Computed values

Ca₄Nb₂O₉ (space group P6₃/m) | SevenNet-l3i5+D3(BJ) (machine-learned potential) | unit cell volume (Z = 2) 420.2 Å³
CuCNSe (space group P6₃mc) | hybrid DFT (HSE06) | volume of the conventional unit cell (Z = 2) 164.1 Å³
SnHfGe2 (space group Pmc21) | DFT (r2SCAN) | conventional cell volume 193.0 Å³ | number of atoms in the cell 8
WMo (space group Cmmm) | DFT (PBE) | unit cell volume (12 atoms) 191.3 Å³